Computed values

Sm$_{2}$(Se$_{2}$O$_{5}$)$_{2}$(SeO$_{3}$) in P2$_{1}$/c, monoclinic / r2SCAN+rVV10 / mean atoms-in-molecules (AIM) charge on Sm: 2.32 e / mean atoms-in-molecules (AIM) charge on Se: 2.09 e / mean atoms-in-molecules (AIM) charge on O: -1.16 e
anatase TiO$_{2}$, point defect $\mathrm{La_{Ti}}$ / DD-RSH-CAM / acceptor level (0/-1) above E$_{v}$: 1.99 eV / acceptor level (0/-1) below E$_{c}$: 2.65 eV
ScInSb$_{2}$Te$_{6}$ in R3m, rhombohedral / rVV10 / average volume per atom: 33.0 Å^3/atom
BaPa$_{2}$N$_{4}$ in Fd$\bar{3}$m, cubic / r²SCAN / E$_{hull}$: 0.0 meV/atom / atomization energy per atom: 6.59 eV per atom / crystal density: 8.26 g cm⁻³ / formation energy per atom including spin-orbit coupling: -1.769 eV per atom